{"compound": "Ta₂MnCo₅B₂", "space_group": "P4/mbm", "system": "elements: metals", "method": "r²SCAN", "energy cost of the most favourable interchange of two atoms of different species [eV]": 0.64}
{"compound": "K₂AgSbO₄", "space_group": "P4/mmm", "system": "elements: metals", "method": "r²SCAN", "energy cost of the most favourable interchange of two atoms of different species [eV]": 1.41}